Computed values

Calculations on C$_2$N$_2$ (Pbca) with r2SCAN+D3(BJ) yield a volume of the conventional unit cell of 261.4 Å³, a number of atoms in the cell of 16 and a volume per atom of 16.34 Å³.
With r2SCAN+rVV10, we obtain for Sb$_4$Sr$_{11}$Te$_5$ (Cc) a volume of the conventional unit cell (80 atoms) of 2909 Å³.